{"compound": "m-ZrO₂", "system": "Zr-site Mg (Mg_Zr), at the chemical potential limit most favorable to the defect", "method": "r2SCAN with HSE06 band edges", "remark": "further charges may be stable", "formation energy with the Fermi level at midgap [eV]": 0.51}
{"compound": "Mg₄ZnO₅", "space_group": "C2/m", "system": "O-site F (F_O), Wyckoff position 4i (0.4, 0, 0.1), at the chemical potential limit that most favours the defect", "method": "r2SCAN with HSE06 band edges", "remark": "further charges may be stable", "formation energy with the Fermi level at midgap [eV]": 0.34}
{"compound": "Y4GeO8", "space_group": "Pnma", "system": "O vacancy, site 4c at 0.12 0.25 0.78, in the growth that favours it most", "method": "r2SCAN with HSE06 band edges", "remark": "further charges may be stable", "formation energy with the Fermi level at midgap [eV]": 1.75}
{"compound": "sulvanite-type Cu₃TaS₄", "system": "Ta-site W (W_Ta), at the chemical potential limit most favorable to the defect", "method": "r2SCAN with HSE06 band edges", "formation energy with the Fermi level at midgap [eV]": 0.59}
{"compound": "ThNBr", "space_group": "P4/nmm", "system": "Th-site Tm (Tm_Th), at the chemical potential limit most favorable to the defect", "method": "r2SCAN+rVV10 with HSE06 band edges", "formation energy with the Fermi level at midgap [eV]": 0.63}
{"compound": "Ag2BeSiS4", "space_group": "I-4", "system": "Ag vacancy, site 2c at 0 0.5 0.25, in the growth that favours it most", "method": "r2SCAN with HSE06 band edges", "formation energy with the Fermi level at midgap [eV]": -0.29}
{"compound": "C₂H₁₀N₂O₆P₂Zn₂", "space_group": "P2₁/c", "system": "missing H atom (v_H), Wyckoff 4e, x = 0.14, y = 0.58, z = 0.93, equilibrated with the competing phases the compound would decompose into", "method": "r2SCAN+rVV10 with HSE06 band edges", "remark": "further charges may be stable", "formation energy with the Fermi level at midgap [eV]": 1.71}
{"compound": "MgBe₂S₃", "space_group": "Cc", "system": "Mg on the Be site (Mg_Be), 4a site (0.5, 0.24, 0.99), most favorable growth conditions for the defect", "method": "r2SCAN with HSE06 band edges", "formation energy with the Fermi level at midgap [eV]": 0.29}